According to r²SCAN, Na3CrV3Se8 in R-3m has a calculated total gap width in the non-metallic spin channel of 1.16 eV. At the PBE0 level, wurtzite cadmium sulphide (remark: the highest polar mode's) shows a frequency of the q = 0 transverse optical mode of 231 cm-1. Experiment gives it a zone-centre TO phonon of 240 cm⁻¹. At the r²SCAN level, RbAuH4 in C2/c shows a bulk modulus B of 11 GPa. At the r²SCAN level, CaTa2N4 in Cmcm shows an electric field gradient (EFG) V_zz at calcium nuclei of 2.84 ×10²¹ V/m², an electric field gradient asymmetry η at the calcium nucleus of 0.53, a magnitude of the Ca quadrupole coupling constant of 2.80 MHz, a position of the highest-frequency peak in the calcium NQR spectrum of 0.582 MHz, an electric field gradient (EFG) V_zz at tantalum nuclei of 11.4 ×10²¹ V/m² and an electric field gradient asymmetry η at the tantalum nucleus of 0.27. According to r²SCAN + spin-orbit coupling, hole carriers in WMo2Te6 in P3m1 (remark: The undoped crystal's own electrons and holes change the coefficient by 10 μV/K or more up to 10¹⁸ per cm³ at 600 K and up to 10¹⁹ at 900 K, and the second set's often at heavier doping and lower temperature too. Those values hang on the gap, and on giving electrons and holes the same relaxation time. r2SCAN usually makes a gap too narrow. HSE06 gives these bands a gap of 0.87 eV) has a thermopower S with 1e+18 carriers/cm³ at 600 K of 457 μV K⁻¹, a thermopower S with 1e+19 carriers/cm³ at 600 K of 281 μV K⁻¹, a thermopower S with 1e+20 carriers/cm³ at 600 K of 114 μV K⁻¹ and a thermopower S with 1e+21 carriers/cm³ at 600 K of 93 μV K⁻¹. According to r²SCAN, CaNbAl11 in C2/m has a bulk modulus B of 87 GPa. At the HSE12s level, SrAuZnSi2 in I-4m2 shows a lowest optical phonon frequency at Γ (imaginary shown as negative) of 65.55 cm-1. According to r²SCAN, neutral antisite Si on the C sublattice (Si_{C}) in Zr4SiC2 in P2_1/m (28-atom supercell) has an electronic density of states near the Fermi level (within about 0.4 eV) of 0.443 states/eV per atom. According to r²SCAN, InAlN2 in I-42d (remark: signs depend on the cell's orientation) has an electronic contribution to the electro-optic coefficient r41 of -0.18 pm/V and an electronic contribution to the electro-optic coefficient r63 of -0.18 pm/V. According to r²SCAN, Ca2LaTaO6 in Pc (remark: signs depend on the cell's orientation) has a piezoelectric constant d31 of -2.9 pC/N, a piezoelectric constant d32 of 4.6 pC/N, a piezoelectric constant d33 of -1.8 pC/N and a piezoelectric constant d35 of 8.7 pC/N. At the r²SCAN+rVV10 level, BaCaNi2Si2 in P4mm shows a modulus of rigidity of 22.7 GPa, a Young's modulus of 54.7 GPa, a Poisson's ratio (μ) of 0.21, a mass per unit volume of 4.28 g cm⁻³, a hydrostatic bulk modulus of 24.9 GPa and a universal anisotropy of 2.4. At the r²SCAN level, MgZr2N in R-3m shows a ΔE_f of -1.0 eV/atom. According to HSE06+D3, RbYSeS in R3m has a calculated minimum direct band gap of 3.61 eV, a bandgap calculated with spin–orbit coupling (SOC) of 2.69 eV, a mass per unit volume of 4.32 g cm⁻³ and an E_compound − E_competing phases of 5 meV/atom. According to r²SCAN+U, Cs3LiPu2Br9 in P-3m1 has a shortest Li–Br distance of 2.75 Å, a shortest Pu–Br distance of 2.87 Å and a shortest Cs–Br distance of 3.97 Å. At the r²SCAN level, IrPt3Si4 in Pm shows a cell parameter a of 5.510 Å, a unit cell dimension b of 3.595 Å, a c lattice constant of 5.990 Å and a lattice angle β of the conventional cell of 90.36 deg. At the r²SCAN level, Mg2NiAg in P4/mmm shows a hydrostatic bulk modulus of 79.3 GPa.